{"formula": "trigonal CSc2", "sg": "P-3m1", "xc": "DFT-PBEsol", "density [g/cm3]": 3.21, "energy relative to the most stable decomposition products [meV per atom]": 35, "DOS at EF [per eV per atom]": 0.98}
{"formula": "orthorhombic Pd4Sr3Zn4", "sg": "Immm", "xc": "DFT (r2SCAN)", "avg. Bader vol. (Sr) [Å^3]": 19.5, "avg. Bader vol. (Pd) [Å^3]": 27.2, "avg. Bader vol. (Zn) [Å^3]": 18.9}
{"formula": "Cs2MnNpO6", "sg": "I4/mmm", "xc": "r2SCAN+U", "main component Vzz of the EFG tensor at Cs [×10²¹ V/m²]": -3.99, "ηQ(Cs)": 0.00, "magnitude of the Cs quadrupole coupling constant [MHz]": 0.331, "highest-frequency Cs NQR line [MHz]": 0.071, "main component Vzz of the EFG tensor at Mn [×10²¹ V/m²]": 10.8, "ηQ(Mn)": 0.00}
{"formula": "orthorhombic Co2Y2Zr", "sg": "Immm", "xc": "DFT (r2SCAN)", "Y 4d partial density of states at the Fermi level per eV per Y atom": 0.61, "Zr 4d partial density of states at the Fermi level per eV per Zr atom": 0.91, "Co 3d partial density of states at the Fermi level per eV per Co atom": 0.71}
{"formula": "WPtSe2Te2", "sg": "P-3m1", "xc": "vdW-DF-C09", "theoretical VBM–CBM gap [eV]": 0.00}
{"formula": "Mg4In3Bi4", "sg": "Immm", "xc": "r2SCAN+rVV10", "nearest-neighbour Mg–Bi distance [Å]": 2.97, "nearest-neighbour In–Bi distance [Å]": 3.14, "nearest-neighbour Mg–In distance [Å]": 3.31}
{"formula": "monoclinic S4ScTa", "sg": "P2/m", "case": "nanosheet, 2L", "xc": "r2SCAN+D3(BJ)", "cleavage energy Ecl [J m⁻²]": 0.39}
{"formula": "tetragonal GaKMg2O4", "sg": "I-42m", "xc": "DFT (r2SCAN)", "heat of formation [eV/atom]": -2.32}
{"formula": "monoclinic AlB2InP4", "sg": "Pm", "xc": "hybrid DFT (HSE06)", "remark": "doubtful: it includes the strain energy of another functional's geometry", "heat of formation [eV/atom]": -0.08}
{"formula": "orthorhombic In4IrLa", "sg": "Pmma", "xc": "DFT (r2SCAN)", "main component Vzz of the EFG tensor at La [×10²¹ V/m²]": 7.59, "ηQ(La)": 0.93, "magnitude of the La quadrupole coupling constant [MHz]": 37.8, "highest-frequency La NQR line [MHz]": 7.35}
{"formula": "triclinic Bi2La4O9", "sg": "P1", "case": "N-on-O substitution, at (0.82, 0.83, 0.17), Wyckoff 1a", "xc": "r2SCAN with HSE06 band edges", "E_ZPL (electron capture, initial charge 0) [eV]": 2.41}
{"formula": "rhombohedral Cl8NaPu3", "sg": "R-3m", "xc": "hybrid DFT (HSE06)", "theoretical VBM–CBM gap [eV]": 0.00}
{"formula": "monoclinic La6Sb2Se3Te", "sg": "C2/m", "xc": "hybrid DFT (HSE06)", "theoretical VBM–CBM gap [eV]": 0.00}
{"formula": "tetragonal AgBi4F13", "sg": "I-4", "case": "vacant Bi site, Δμ at the growth limit of lowest defect ΔHf", "xc": "r2SCAN with HSE06 band edges", "remark": "further charges may be stable", "defect formation energy E^f for a mid-gap Fermi level [eV]": -3.51}
{"formula": "orthorhombic Al6O11Sr2", "sg": "Pnnm", "xc": "r2SCAN, of the electrons alone, at long wavelengths", "n": 1.700, "Δn": 0.011}
{"formula": "rhombohedral S2TlTm", "sg": "R-3m", "case": "at T = 300 K", "xc": "r2SCAN+rVV10", "lattice heat conductivity [W/(m K)]": 2.0, "lattice thermal conductivity κl in the absence of isotopic disorder [W/(m K)]": 2.0, "lattice thermal conductivity κL for 100 nm grains [W/(m K)]": 1.6, "lattice contribution to the thermal diffusivity [mm²/s]": 1.3, "CV [MJ/(m³ K)]": 1.57, "anharmonic linewidth/frequency (heat-capacity-weighted, %)": 3.9}